[HSE06+SOC] Sc3InS6 in R3, rhombohedral, electrons: Seebeck coefficient at 600 K (doping 1e+18 per cm³) = -691 μV/K, Seebeck coefficient at 600 K (doping 1e+19 per cm³) = -492 μV/K, Seebeck coefficient at 600 K (doping 1e+20 per cm³) = -296 μV/K, Seebeck coefficient at 600 K (doping 1e+21 per cm³) = -112 μV/K
[r²SCAN+SOC] SrZrV2O8 in P-3m1, trigonal, holes: Seebeck coefficient at 600 K (doping 1e+18 per cm³) = 730 μV/K, Seebeck coefficient at 600 K (doping 1e+19 per cm³) = 532 μV/K, Seebeck coefficient at 600 K (doping 1e+20 per cm³) = 336 μV/K, Seebeck coefficient at 600 K (doping 1e+21 per cm³) = 166 μV/K
[r²SCAN+SOC] Be2GeSiAs4 in I-4, tetragonal, holes (remark: The undoped crystal's own electrons and holes change the coefficient by 10 μV/K or more up to 10¹⁸ per cm³ at 900 K, and the second set's often at heavier doping and lower temperature too. Those values hang on the gap, and on giving electrons and holes the same relaxation time. r2SCAN usually makes a gap too narrow. HSE06 gives these bands a gap of 1.15 eV): Seebeck coefficient at 600 K (doping 1e+18 per cm³) = 557 μV/K, Seebeck coefficient at 600 K (doping 1e+19 per cm³) = 362 μV/K, Seebeck coefficient at 600 K (doping 1e+20 per cm³) = 186 μV/K, Seebeck coefficient at 600 K (doping 1e+21 per cm³) = 71 μV/K
[HSE06+SOC] Na2AuSb in Cmcm, orthorhombic, electrons: Seebeck coefficient at 600 K (doping 1e+18 per cm³) = -460 μV/K, Seebeck coefficient at 600 K (doping 1e+19 per cm³) = -293 μV/K, Seebeck coefficient at 600 K (doping 1e+20 per cm³) = -127 μV/K
[r²SCAN+SOC] Zn(NO3)2·2H2O in P21/c, electrons (remark: The electrons are so heavy that they may hop rather than move in bands, which the calculation assumes): Seebeck coefficient at 600 K (doping 1e+18 per cm³) = -806 μV/K, Seebeck coefficient at 600 K (doping 1e+19 per cm³) = -607 μV/K, Seebeck coefficient at 600 K (doping 1e+20 per cm³) = -408 μV/K, Seebeck coefficient at 600 K (doping 1e+21 per cm³) = -208 μV/K
[r²SCAN+SOC] perovskite SrHfS3 in Pnma, orthorhombic, electrons: Seebeck coefficient at 600 K (doping 1e+18 per cm³) = -640 μV/K, Seebeck coefficient at 600 K (doping 1e+19 per cm³) = -443 μV/K, Seebeck coefficient at 600 K (doping 1e+20 per cm³) = -254 μV/K, Seebeck coefficient at 600 K (doping 1e+21 per cm³) = -87 μV/K
[r²SCAN+SOC] Mg2Si2AsP3 in C2, monoclinic, holes: Seebeck coefficient at 600 K (doping 1e+18 per cm³) = 650 μV/K, Seebeck coefficient at 600 K (doping 1e+19 per cm³) = 456 μV/K, Seebeck coefficient at 600 K (doping 1e+20 per cm³) = 285 μV/K, Seebeck coefficient at 600 K (doping 1e+21 per cm³) = 143 μV/K
[r²SCAN+SOC] HfSnS3 in Pnma, orthorhombic, electrons: Seebeck coefficient at 600 K (doping 1e+18 per cm³) = -651 μV/K, Seebeck coefficient at 600 K (doping 1e+19 per cm³) = -453 μV/K, Seebeck coefficient at 600 K (doping 1e+20 per cm³) = -256 μV/K, Seebeck coefficient at 600 K (doping 1e+21 per cm³) = -71 μV/K
[r²SCAN+SOC] WMo2Se2S4 in P3m1, holes (remark: The undoped crystal's own electrons and holes change the coefficient by 10 μV/K or more up to 10¹⁹ per cm³ at 900 K, and the second set's often at heavier doping and lower temperature too. Those values hang on the gap, and on giving electrons and holes the same relaxation time. r2SCAN usually makes a gap too narrow. HSE06 gives these bands a gap of 1.08 eV): Seebeck coefficient at 600 K (doping 1e+18 per cm³) = 608 μV/K, Seebeck coefficient at 600 K (doping 1e+19 per cm³) = 417 μV/K, Seebeck coefficient at 600 K (doping 1e+20 per cm³) = 226 μV/K, Seebeck coefficient at 600 K (doping 1e+21 per cm³) = 86 μV/K
[r²SCAN+SOC] Ge3Te2Se in P-3m1, trigonal, electrons (remark: The undoped crystal's own electrons and holes change the coefficient by 10 μV/K or more up to 10¹⁸ per cm³ at 300 K, up to 10¹⁹ at 600 K and up to 10²⁰ at 900 K, and the second set's often at heavier doping and lower temperature too. Those values, of which some even have their sign reversed, hang on the gap, and on giving electrons and holes the same relaxation time. r2SCAN usually makes a gap too narrow. HSE06 gives these bands a gap of 0.29 eV): Seebeck coefficient at 600 K (doping 1e+18 per cm³) = 43 μV/K, Seebeck coefficient at 600 K (doping 1e+19 per cm³) = -155 μV/K, Seebeck coefficient at 600 K (doping 1e+20 per cm³) = -245 μV/K, Seebeck coefficient at 600 K (doping 1e+21 per cm³) = -132 μV/K
[HSE06+SOC] hexagonal La2O2S in P-3m1, electrons: Seebeck coefficient at 600 K (doping 1e+18 per cm³) = -653 μV/K, Seebeck coefficient at 600 K (doping 1e+19 per cm³) = -455 μV/K, Seebeck coefficient at 600 K (doping 1e+20 per cm³) = -267 μV/K, Seebeck coefficient at 600 K (doping 1e+21 per cm³) = -125 μV/K
[r²SCAN+SOC] orthorhombic BaSi2 in Pnma, electrons (remark: The undoped crystal's own electrons and holes change the coefficient by 10 μV/K or more up to 10¹⁸ per cm³ at 900 K, and the second set's often at heavier doping and lower temperature too. Those values hang on the gap, and on giving electrons and holes the same relaxation time. r2SCAN usually makes a gap too narrow. HSE06 gives these bands a gap of 1.28 eV): Seebeck coefficient at 600 K (doping 1e+18 per cm³) = -678 μV/K, Seebeck coefficient at 600 K (doping 1e+19 per cm³) = -481 μV/K, Seebeck coefficient at 600 K (doping 1e+20 per cm³) = -292 μV/K, Seebeck coefficient at 600 K (doping 1e+21 per cm³) = -132 μV/K
[r²SCAN+SOC] MgCd2ZnTe4 in I-4, tetragonal, holes: Seebeck coefficient at 600 K (doping 1e+18 per cm³) = 583 μV/K, Seebeck coefficient at 600 K (doping 1e+19 per cm³) = 386 μV/K, Seebeck coefficient at 600 K (doping 1e+20 per cm³) = 199 μV/K, Seebeck coefficient at 600 K (doping 1e+21 per cm³) = 72 μV/K
[r²SCAN+SOC] InSbS3 in Pnma, orthorhombic, holes: Seebeck coefficient at 600 K (doping 1e+18 per cm³) = 760 μV/K, Seebeck coefficient at 600 K (doping 1e+19 per cm³) = 562 μV/K, Seebeck coefficient at 600 K (doping 1e+20 per cm³) = 364 μV/K, Seebeck coefficient at 600 K (doping 1e+21 per cm³) = 169 μV/K
[r²SCAN+SOC] shandite-type Pd3Pb2S2, electrons (remark: The undoped crystal's own electrons and holes change the coefficient by 10 μV/K or more up to 10²⁰ per cm³ at 300 K, up to 10²¹ at 600 K and up to 10²¹ at 900 K, and the second set's often at heavier doping and lower temperature too. Those values hang on the overlap, and on giving electrons and holes the same relaxation time. r2SCAN can close a real gap): Seebeck coefficient at 600 K (doping 1e+18 per cm³) = -32 μV/K, Seebeck coefficient at 600 K (doping 1e+19 per cm³) = -33 μV/K, Seebeck coefficient at 600 K (doping 1e+20 per cm³) = -36 μV/K, Seebeck coefficient at 600 K (doping 1e+21 per cm³) = -54 μV/K
[HSE06+SOC] Na3Bi in Fm-3m, electrons: Seebeck coefficient at 600 K (doping 1e+18 per cm³) = -72 μV/K, Seebeck coefficient at 600 K (doping 1e+19 per cm³) = -98 μV/K, Seebeck coefficient at 600 K (doping 1e+20 per cm³) = -99 μV/K
[HSE06+SOC] Mg2Ti3O8 in P63mc, holes: Seebeck coefficient at 600 K (doping 1e+18 per cm³) = 866 μV/K, Seebeck coefficient at 600 K (doping 1e+19 per cm³) = 668 μV/K, Seebeck coefficient at 600 K (doping 1e+20 per cm³) = 470 μV/K, Seebeck coefficient at 600 K (doping 1e+21 per cm³) = 271 μV/K
[r²SCAN+SOC] Zn4TeSe2S in I-42m, tetragonal, electrons: Seebeck coefficient at 600 K (doping 1e+18 per cm³) = -333 μV/K, Seebeck coefficient at 600 K (doping 1e+19 per cm³) = -153 μV/K, Seebeck coefficient at 600 K (doping 1e+20 per cm³) = -47 μV/K
[r²SCAN+SOC] Ca(BF4)2 in C2/m, monoclinic, electrons: Seebeck coefficient at 600 K (doping 1e+18 per cm³) = -548 μV/K, Seebeck coefficient at 600 K (doping 1e+19 per cm³) = -351 μV/K, Seebeck coefficient at 600 K (doping 1e+20 per cm³) = -167 μV/K, Seebeck coefficient at 600 K (doping 1e+21 per cm³) = -46 μV/K
[HSE06+SOC] CaLa2PtO6 in P21/c, monoclinic, electrons: Seebeck coefficient at 600 K (doping 1e+18 per cm³) = -778 μV/K, Seebeck coefficient at 600 K (doping 1e+19 per cm³) = -579 μV/K, Seebeck coefficient at 600 K (doping 1e+20 per cm³) = -382 μV/K, Seebeck coefficient at 600 K (doping 1e+21 per cm³) = -190 μV/K
[r²SCAN+SOC] Li2In2GeS6 in Cc, monoclinic, holes: Seebeck coefficient at 600 K (doping 1e+18 per cm³) = 698 μV/K, Seebeck coefficient at 600 K (doping 1e+19 per cm³) = 501 μV/K, Seebeck coefficient at 600 K (doping 1e+20 per cm³) = 307 μV/K, Seebeck coefficient at 600 K (doping 1e+21 per cm³) = 138 μV/K
[HSE06+SOC] Ga3AsSe3 in Cm, monoclinic, electrons: Seebeck coefficient at 600 K (doping 1e+18 per cm³) = -346 μV/K, Seebeck coefficient at 600 K (doping 1e+19 per cm³) = -173 μV/K, Seebeck coefficient at 600 K (doping 1e+20 per cm³) = -101 μV/K
[r²SCAN+SOC] BaLaAuSe2S in Cmcm, orthorhombic, electrons: Seebeck coefficient at 600 K (doping 1e+18 per cm³) = -616 μV/K, Seebeck coefficient at 600 K (doping 1e+19 per cm³) = -418 μV/K, Seebeck coefficient at 600 K (doping 1e+20 per cm³) = -228 μV/K, Seebeck coefficient at 600 K (doping 1e+21 per cm³) = -77 μV/K
[r²SCAN+SOC] Ir2ZnB2 in I4/mmm, electrons (remark: The undoped crystal's own electrons and holes change the coefficient by 10 μV/K or more up to 10²¹ per cm³ at 300 K, up to 10²¹ at 600 K and up to 10²¹ at 900 K, and the second set's often at heavier doping and lower temperature too. Those values, of which some even have their sign reversed, hang on the overlap, and on giving electrons and holes the same relaxation time. r2SCAN can close a real gap. HSE06 gives these bands no gap): Seebeck coefficient at 600 K (doping 1e+18 per cm³) = 8 μV/K, Seebeck coefficient at 600 K (doping 1e+19 per cm³) = 8 μV/K, Seebeck coefficient at 600 K (doping 1e+20 per cm³) = 6 μV/K, Seebeck coefficient at 600 K (doping 1e+21 per cm³) = -17 μV/K